Computed values

Within r2SCAN+rVV10 with HSE06 band edges, CuGaSe2(110) [I-42d] deposited on TiPtSn(110) [F-43m] is found to have a valence band offset ΔEv (positive if lower in TiPtSn) of -0.30 eV and a conduction band offset ΔEc (positive if lower in TiPtSn) of -0.14 eV.
Within HSE06, Ruddlesden–Popper Cd2F7K3 is found to have a theoretical lowest direct bandgap of 6.75 eV and a theoretical band gap with SOC of 5.55 eV.
The (100) surface of V3Mo8 (space group C2/m) (9.4 Å film) was studied in HSE06, where its workfunction equals 4.33 eV.
Within r2SCAN, Zr2WAu (space group Fm-3m) is found to have a lowest optical-branch frequency at the BZ center (negative for an imaginary mode) of 115.0 cm⁻¹.
Within r2SCAN+rVV10, C10H10Br2Cl4CuN2 (space group C2/c) is found to have a magnitude of e²qQ/h at the Cu site of 80.9 MHz, a Cu NQR frequency ν_NQR (highest line) of 40.4 MHz, an electric field gradient Vzz at Br of 82.7 ×10²¹ V/m², a Br quadrupolar asymmetry parameter ηQ of 0.12, a magnitude of e²qQ/h at the Br site of 617 MHz and a Br NQR frequency ν_NQR (highest line) of 309 MHz.
Within r2SCAN+U+rVV10, Cl7Cr3S (space group P3m1) is found to have a fully spin-polarised energy range at the top of the valence band of 0.46 eV and a CBM offset between the two spin channels of 0.85 eV.
CeTi4C2O4 (space group P2/m) was studied in r2SCAN, where its cell volume per atom equals 11.8 Å^3/atom.
Ag3F7Ni2 (space group I4/mmm) was studied in r2SCAN+U and HSE06, where its low-frequency dielectric constant equals 18.1.
Within r2SCAN, As4Cu2ScY (space group P4mm) is found to have a shear modulus G of 51.3 GPa, a Young's modulus of 131 GPa, a Poisson ratio (ν) of 0.28, a density ρ of 6.53 g/cc, a bulk modulus (K) of 98.3 GPa and a universal anisotropy index A^U of 0.11.
BeTe (space group R-3m) was studied in r2SCAN+rVV10, where its electric field gradient Vzz at Be equals 0.064 ×10²¹ V/m², its Be quadrupolar asymmetry parameter ηQ equals 0.00, its magnitude of e²qQ/h at the Be site equals 0.082 MHz, its Be NQR frequency ν_NQR (highest line) equals 0.041 MHz, its electric field gradient Vzz at Te equals 2.97 ×10²¹ V/m² and its Te quadrupolar asymmetry parameter ηQ equals 0.00.
Within PBEsol, Ag2BGaSSe3 (space group P1) (remark: doubtful) is found to have a direction-averaged optical dielectric constant of 9.192 and a direction-averaged n(0) of 3.032.
Within r2SCAN with hybrid band edges, a-Ba0.7Al0.3O1.15 on a GaN substrate (remark: a learned potential made the glass) is found to have a valence band offset ΔEv (positive if lower in Ba0.7Al0.3O1.15) of 0.265 eV.